## Ac2Ga2S in R-3m
r²SCAN+rVV10 results
plasma frequency ωp: 2.86 eV
RMS Fermi velocity: 4.86 ×10⁵ m/s
resistivity–mean free path product (ρλ): 31.0 ×10⁻¹⁶ Ω m²
ħω_p,min: 2.64 eV
ωp,max: 3.24 eV
ρλ along the most favorable axis: 24.5 ×10⁻¹⁶ Ω m²

## scheelite-type sodium cerium double molybdate in I-4
HSE06 results
theoretical electronic band gap: 2.81 eV

## monoclinic PaCdBr6 in C2/m
r²SCAN+rVV10 results
valence band effective density of states Nv at room temperature: 2.8e+21 cm⁻³
separation of the two highest valence bands in the VBM spin channel: 2.04 eV
E_VBM − E_VBM(opposite spin): 2.07 eV

## monoclinic NpSe2I2 in C2/m
r²SCAN+rVV10 results
E_f: -1.06 eV per atom